Simulation summary

When rhombohedral Al3NO6S (R3m, #160) is calculated with r2SCAN, the magnetic moment is 0.00 μB per formula unit.

When monoclinic Cu3GaIn2Se6 (C2, #5) is calculated with r2SCAN+rVV10, the magnetic moment per formula unit is 0.00 μB.

When tetragonal Fe8GaN4 (I4/m, #87) is calculated with r2SCAN (remark: another spin order may be lower), the total magnetic moment per formula unit is 10.40 μB.

We ran r2SCAN+rVV10 on rhombohedral MgO3Zr (R32, #155) and found that its total magnetic moment is 0.00 μB per formula unit.

We ran PBEsol on LiTiTe2 (P-3m1) and found that its total spin moment per formula unit is 0.55 μB.

We ran HSE06 on SnReMoS6 (P3m1) (remark: another spin order may be lower) and found that its magnetic moment is 0.94 μB/formula unit.

When cubic CrCu2Pd (Fm-3m, #225) is calculated with PBEsol (remark: not the ground state), the magnetic moment is 3.95 μB per formula unit.

When orthorhombic CdO3Sn (Pnma, #62) is calculated with r2SCAN, the net magnetic moment is 0.00 μB/formula unit.

We ran r2SCAN+U on orthorhombic FeO8SbV2 (Immm, #71) and found that its net moment per formula unit is 0.00 μB.

When orthorhombic CoIrMg (Imma, #74) is calculated with r2SCAN, the magnetic moment is 0.00 μB/formula unit.

We ran r2SCAN on orthorhombic IrNb5Ta6 (Immm, #71) and found that its magnetic moment is 0.00 μB per formula unit.

We ran r2SCAN on KNaIn2O4 (R-3m) and found that its magnetic moment per formula unit is 0.00 μB.